First-principles data

crystal & space group & functional & result \\
\hline
Zr6ON & P-31c & DFT-r2SCAN & imaginary dielectric function ε$_2$ (interband only) at 3 eV 13; imaginary dielectric function ε$_2$ (interband only) at 5 eV 7.8 \\
HfZrAu & #107 & DFT-r2SCAN & imaginary dielectric function ε$_2$ (interband only) at 3 eV 17; imaginary dielectric function ε$_2$ (interband only) at 5 eV 9.4 \\
Ca$_3$Ni$_3$In & #63 & DFT-r2SCAN & imaginary dielectric function ε$_2$ (interband only) at 3 eV 8.7; imaginary dielectric function ε$_2$ (interband only) at 5 eV 2.8 \\
Sc$_3$Pt$_2$Si$_3$ & #63 & DFT-r2SCAN & imaginary dielectric function ε$_2$ (interband only) at 0.5 eV 57; imaginary dielectric function ε$_2$ (interband only) at 0.75 eV 41; imaginary dielectric function ε$_2$ (interband only) at 1 eV 27; imaginary dielectric function ε$_2$ (interband only) at 1.25 eV 22; imaginary dielectric function ε$_2$ (interband only) at 1.5 eV 21; imaginary dielectric function ε$_2$ (interband only) at 2 eV 16 \\